Simulation summary

TlHIF7 (P-1) | DFT (r2SCAN) | electrons per atom (filled shells, Tl 6s) 2.0 | band centre from the valence band top (filled shells, Tl 6s) -1.21 eV | electrons per atom (filled shells, Tl 6p) 0.3 | band centre from the valence band top (filled shells, Tl 6p) -3.00 eV | electrons per atom (filled shells, H 1s) 0.3 | band centre from the valence band top (filled shells, H 1s) -6.02 eV
cubic Co<sub>4</sub>Ho<sub>3</sub>Ge<sub>13</sub> (Pm-3n) | DFT (r2SCAN) | electrons per atom (filled shells, Ge 4p) 2.6 | band centre from the Fermi level (filled shells, Ge 4p) -3.76 eV
C9H10BrIO (P-1) | r²SCAN+rVV10 | electrons per atom (filled shells, C 2p) 2.9 | band centre from the valence band top (filled shells, C 2p) -4.62 eV | electrons per atom (filled shells, H 1s) 0.7 | band centre from the valence band top (filled shells, H 1s) -5.00 eV | electrons per atom (filled shells, O 2p) 4.6 | band centre from the valence band top (filled shells, O 2p) -3.30 eV
orthorhombic IrSnCuS<sub>4</sub> (Imma) | DFT (r2SCAN) | electrons per atom (filled shells, Cu 3d) 9.7 | band centre from the valence band top (filled shells, Cu 3d) -1.74 eV | electrons per atom (filled shells, Sn 5s) 1.3 | band centre from the valence band top (filled shells, Sn 5s) -8.01 eV | electrons per atom (filled shells, Sn 5p) 1.9 | electrons per atom (filled shells, Ir 5d) 7.6
cubic VNa<sub>8</sub>P<sub>4</sub> (Fd-3m) | DFT (r2SCAN) | electrons per atom (filled shells, V 3d) 3.8 | band centre from the Fermi level (filled shells, V 3d) -2.29 eV | electrons per atom (filled shells, P 3p) 4.5 | band centre from the Fermi level (filled shells, P 3p) -2.35 eV
orthorhombic GaAuY<sub>2</sub> (Amm2) | DFT (r2SCAN) | electrons per atom (filled shells, Y 4d) 2.0 | band centre from the Fermi level (filled shells, Y 4d) -2.09 eV | electrons per atom (filled shells, Au 5d) 9.5 | band centre from the Fermi level (filled shells, Au 5d) -5.11 eV | electrons per atom (filled shells, Ga 4s) 1.2 | band centre from the Fermi level (filled shells, Ga 4s) -6.27 eV
tetragonal Ga<sub>2</sub>PdNiLa (P4/nmm) | DFT (r2SCAN) | electrons per atom (filled shells, La 5d) 2.1 | band centre from the Fermi level (filled shells, La 5d) -2.60 eV | electrons per atom (filled shells, La 4f) 0.2 | band centre from the Fermi level (filled shells, La 4f) -1.80 eV | electrons per atom (filled shells, Ni 3d) 8.9 | band centre from the Fermi level (filled shells, Ni 3d) -1.85 eV
triclinic C<sub>20</sub>H<sub>30</sub>Li<sub>2</sub>N<sub>2</sub>O<sub>12</sub> (P-1) | r²SCAN+rVV10 | electrons per atom (filled shells, C 2p) 2.7 | band centre from the valence band top (filled shells, C 2p) -5.15 eV | electrons per atom (filled shells, O 2p) 4.9 | band centre from the valence band top (filled shells, O 2p) -4.70 eV | electrons per atom (filled shells, N 2p) 3.8 | band centre from the valence band top (filled shells, N 2p) -5.73 eV
trigonal PtFeBiO<sub>6</sub> (P-31c) | r²SCAN+U | electrons per atom (filled shells, Pt 5d) 7.5 | band centre from the Fermi level (filled shells, Pt 5d) -4.17 eV | electrons per atom (filled shells, O 2p) 4.9 | band centre from the Fermi level (filled shells, O 2p) -3.52 eV
triclinic C<sub>7</sub>H<sub>5</sub>BrClNO<sub>2</sub> (P1) | r²SCAN+rVV10 | electrons per atom (filled shells, N 2p) 3.5 | band centre from the valence band top (filled shells, N 2p) -3.29 eV | electrons per atom (filled shells, Br 4p) 5.0 | band centre from the valence band top (filled shells, Br 4p) -1.85 eV | electrons per atom (filled shells, Cl 3p) 5.0 | band centre from the valence band top (filled shells, Cl 3p) -2.62 eV
MnAl2 (Fd-3m) | DFT (r2SCAN) | electrons per atom (filled shells, Mn 3d) 5.9 | band centre from the Fermi level (filled shells, Mn 3d) -2.54 eV | electrons per atom (filled shells, Al 3p) 2.2 | band centre from the Fermi level (filled shells, Al 3p) -4.05 eV
tetragonal Ir<sub>9</sub>CoMn<sub>2</sub> (P4/mmm) | DFT (r2SCAN) | electrons per atom (filled shells, Mn 3d) 5.6 | band centre from the Fermi level (filled shells, Mn 3d) -2.95 eV | electrons per atom (filled shells, Co 3d) 7.6 | band centre from the Fermi level (filled shells, Co 3d) -2.67 eV | electrons per atom (filled shells, Ir 5d) 7.9 | band centre from the Fermi level (filled shells, Ir 5d) -3.59 eV
triclinic V<sub>4</sub>O<sub>7</sub>F<sub>5</sub> (P1) | r²SCAN+U | electrons per atom (filled shells, V 3d) 2.8 | band centre from the valence band top (filled shells, V 3d) -4.25 eV | electrons per atom (filled shells, O 2p) 4.6 | band centre from the valence band top (filled shells, O 2p) -3.27 eV | electrons per atom (filled shells, F 2p) 5.6 | band centre from the valence band top (filled shells, F 2p) -4.96 eV
RbK3(NO3)4 (R32) | DFT (r2SCAN) | electrons per atom (filled shells, O 2p) 4.6 | band centre from the valence band top (filled shells, O 2p) -3.02 eV
cubic CdCuPdLu (F-43m) | DFT (r2SCAN) | electrons per atom (filled shells, Cu 3d) 9.7 | band centre from the Fermi level (filled shells, Cu 3d) -3.10 eV | electrons per atom (filled shells, Cd 4d) 9.9 | band centre from the Fermi level (filled shells, Cd 4d) -8.97 eV
orthorhombic Ga<sub>5</sub>Pd<sub>2</sub>Ba (Immm) | DFT (r2SCAN) | electrons per atom (filled shells, Ga 4p) 2.1 | band centre from the Fermi level (filled shells, Ga 4p) -3.28 eV
UIBrF (R3m) | r²SCAN+rVV10 | electrons per atom (filled shells, U 6d) 1.3 | band centre from the valence band top (filled shells, U 6d) -5.06 eV | electrons per atom (filled shells, U 5f) 3.2 | band centre from the valence band top (filled shells, U 5f) -0.19 eV | electrons per atom (filled shells, I 5p) 5.2 | band centre from the valence band top (filled shells, I 5p) -3.34 eV
tetragonal AgNi<sub>3</sub>Hf<sub>2</sub> (P4mm) | DFT (r2SCAN) | electrons per atom (filled shells, Hf 5d) 3.2 | band centre from the Fermi level (filled shells, Hf 5d) -2.46 eV | electrons per atom (filled shells, Ni 3d) 8.9 | band centre from the Fermi level (filled shells, Ni 3d) -1.74 eV | electrons per atom (filled shells, Ag 4d) 9.7 | band centre from the Fermi level (filled shells, Ag 4d) -5.44 eV
monoclinic Sc<sub>2</sub>Se (C2/m) | DFT (r2SCAN) | electrons per atom (filled shells, Sc 3d) 2.0 | band centre from the Fermi level (filled shells, Sc 3d) -1.36 eV | electrons per atom (filled shells, Se 4p) 4.7 | band centre from the Fermi level (filled shells, Se 4p) -4.78 eV
tetragonal Rh<sub>2</sub>AsTe (P4mm) | r²SCAN+rVV10 | electrons per atom (filled shells, Rh 4d) 8.2 | band centre from the Fermi level (filled shells, Rh 4d) -3.32 eV | electrons per atom (filled shells, As 4s) 1.7 | band centre from the Fermi level (filled shells, As 4s) -11.46 eV | electrons per atom (filled shells, As 4p) 3.3 | band centre from the Fermi level (filled shells, As 4p) -4.04 eV
rhombohedral Pd<sub>6</sub>La<sub>2</sub>BSb (R-3m) | DFT (r2SCAN) | electrons per atom (filled shells, La 5d) 1.9 | band centre from the Fermi level (filled shells, La 5d) -2.74 eV | electrons per atom (filled shells, La 4f) 0.2 | band centre from the Fermi level (filled shells, La 4f) -2.44 eV | electrons per atom (filled shells, Pd 4d) 9.2 | band centre from the Fermi level (filled shells, Pd 4d) -3.27 eV
YCoGa (C2/m) | DFT (r2SCAN) | electrons per atom (filled shells, Y 4d) 2.1 | band centre from the Fermi level (filled shells, Y 4d) -2.25 eV | electrons per atom (filled shells, Co 3d) 7.8 | band centre from the Fermi level (filled shells, Co 3d) -2.20 eV | electrons per atom (filled shells, Ga 4s) 1.2 | band centre from the Fermi level (filled shells, Ga 4s) -6.77 eV
Ba2CeAg2Se5 (C2/m) | r²SCAN+rVV10 | electrons per atom (filled shells, Ag 4d) 9.8 | band centre from the valence band top (filled shells, Ag 4d) -3.68 eV | electrons per atom (filled shells, Ba 5p) 6.0 | band centre from the valence band top (filled shells, Ba 5p) -12.72 eV | electrons per atom (filled shells, Ce 5d) 2.2 | electrons per atom (filled shells, Ce 4f) 1.1
monoclinic Sr<sub>3</sub>Ge<sub>2</sub>As<sub>4</sub> (P2<sub>1</sub>/c) | r²SCAN+rVV10 | electrons per atom (filled shells, Ge 4s) 1.3 | band centre from the valence band top (filled shells, Ge 4s) -9.05 eV | electrons per atom (filled shells, Ge 4p) 2.5 | electrons per atom (filled shells, As 4s) 1.7 | band centre from the valence band top (filled shells, As 4s) -10.00 eV | electrons per atom (filled shells, As 4p) 4.3
tetragonal GaAu<sub>7</sub>Ba<sub>2</sub> (P-4m2) | DFT (r2SCAN) | electrons per atom (filled shells, Ga 4p) 2.4 | band centre from the Fermi level (filled shells, Ga 4p) -2.98 eV
BaLaSn (I4/mmm) | DFT (r2SCAN) | electrons per atom (filled shells, Sn 5s) 1.5 | band centre from the Fermi level (filled shells, Sn 5s) -6.54 eV | electrons per atom (filled shells, Sn 5p) 3.7 | band centre from the Fermi level (filled shells, Sn 5p) -1.15 eV
orthorhombic ULiRbTe<sub>3</sub> (Cmcm) | r²SCAN+rVV10 | electrons per atom (filled shells, Rb 4p) 6.0 | band centre from the valence band top (filled shells, Rb 4p) -11.13 eV | electrons per atom (filled shells, U 6d) 2.5 | electrons per atom (filled shells, U 5f) 2.9 | band centre from the valence band top (filled shells, U 5f) -0.61 eV | electrons per atom (filled shells, Te 5s) 1.7
filled beta-Mn-type Pt<sub>2</sub>Mo<sub>3</sub>N | DFT (r2SCAN) | electrons per atom (filled shells, Mo 4d) 5.0 | band centre from the Fermi level (filled shells, Mo 4d) -3.14 eV | electrons per atom (filled shells, Pt 5d) 8.8 | band centre from the Fermi level (filled shells, Pt 5d) -4.24 eV | electrons per atom (filled shells, N 2p) 4.0 | band centre from the Fermi level (filled shells, N 2p) -6.07 eV
monoclinic Rb<sub>3</sub>SbAt (C2/m) | r²SCAN+rVV10 | electrons per atom (filled shells, At 6p) 5.7 | band centre from the valence band top (filled shells, At 6p) -3.82 eV
tetragonal AgPt<sub>5</sub>P (P4/mmm) | DFT (r2SCAN) | electrons per atom (filled shells, Pt 5d) 9.0 | band centre from the Fermi level (filled shells, Pt 5d) -3.18 eV | electrons per atom (filled shells, Ag 4d) 9.8 | band centre from the Fermi level (filled shells, Ag 4d) -4.14 eV | electrons per atom (filled shells, P 3p) 3.4 | band centre from the Fermi level (filled shells, P 3p) -6.38 eV
monoclinic WMnLaRbO<sub>6</sub> (P2<sub>1</sub>) | r²SCAN+U | electrons per atom (filled shells, Rb 4p) 5.9 | band centre from the valence band top (filled shells, Rb 4p) -9.93 eV | electrons per atom (filled shells, La 5d) 1.1 | band centre from the valence band top (filled shells, La 5d) -3.62 eV | electrons per atom (filled shells, La 4f) 0.2 | band centre from the valence band top (filled shells, La 4f) -2.59 eV
trigonal RuHg<sub>3</sub>O<sub>2</sub>F<sub>6</sub> (P-3m1) | r²SCAN+rVV10 | electrons per atom (filled shells, F 2p) 5.6 | band centre from the valence band top (filled shells, F 2p) -4.99 eV